Compound  Symmetry  Case  experimental value  Theory  Remark  Energy of formation [eV/atom]
PbMg2S2Se  Cmc21, orthorhombic  -  -  HSE06  -  -1.16
K2Ce(PO4)2  I41/amd  -  -  HSE06  -  -2.67
In3IrO6  R-3, rhombohedral  -  -  MS1  doubtful: it includes the strain energy of another functional's geometry  -1.33
BaZn3Al2  Pnma, orthorhombic  -  -  LDA  -  -0.23
YSc2N3  P-3m1  -  -  r2SCAN  -  -2.05
La2Pd15In2  R-3m  -  -  r2SCAN  -  -0.47
Co2FeRuS5  I-4, tetragonal  -  -  r2SCAN+rVV10  -  -0.50
MgHg2S3  P-3m1, trigonal  -  -  PBEsol+D3(BJ)  doubtful: it includes the strain energy of another functional's geometry  -0.63
Cu2ZnSiSSe3  Cm, monoclinic  Cm ordering, 50% unlike pairs  -  HSE06  -  -0.58
PbHg2SSe2  P3m1, trigonal  -  -  r2SCAN+rVV10  doubtful: it includes the strain energy of another functional's geometry  -0.31
Li2RaPbSe4  I-42m, tetragonal  -  -  r2SCAN  -  -1.23
BaAuZn3  I4mm  -  -  r2SCAN  -  -0.37
PtHf5Sn6S24  P-31m, trigonal  -  -  rev-vdW-DF2  -  -0.90
MgAl2SnO6  R3, rhombohedral  -  -  LAK  doubtful: it includes the strain energy of another functional's geometry  -2.82
Au2In2BiSb  P-4m2, tetragonal  -  -  PBEsol  -  -0.11
V3Se4Te2  P3m1, trigonal  FM ordering  -  r2SCAN+D3(BJ)  doubtful: it includes the strain energy of another functional's geometry  -0.65
KCo2F6  C2/m  -  -  r2SCAN+U  -  -2.43
K3Np(PO4)2  P21/m  -  -  r2SCAN  -  -2.75
MgPd3Pt6  P21/m  -  -  r2SCAN  -  -0.25
Ta2Ni2Ga  Cmmm  -  -  LDA  doubtful: it includes the strain energy of another functional's geometry  -0.31
Ta6W3Re  P21/m  -  -  r2SCAN  -  -0.17
Rb2PtSe2  Immm, orthorhombic  -  -  r2SCAN+rVV10  -  -1.06
LiCuNp2O2Se2  P-4m2  -  -  r2SCAN  -  -2.19
Ti2Si  I4/mcm, tetragonal  -  -  MS1  -  -0.63
GdIr2Ga2  P4/nmm, tetragonal  -  -  r2SCAN  -  -0.79
ZnMoO4  P21/c, monoclinic  -  ZnMoO4 (P-1): formation enthalpy = -1139.7 kJ/mol, or -1.9687 eV/atom  HSE06  -  -1.85
HfCuSi2  P4/nmm, tetragonal  -  -  BLYP  -  -0.27
Hf2Cu2Zn15  R-3m, rhombohedral  -  -  r2SCAN  -  -0.13
SrYGa  I4/mmm, tetragonal  -  -  r2SCAN  -  -0.42
MgCd5Te6  R3, rhombohedral  -  -  r2SCAN  -  -0.65
Rh3VAs4  Pm  -  -  r2SCAN  -  -0.54
ordered In0.5Ga0.5AsO4  Immm, orthorhombic  -  -  HSE06  -  -1.38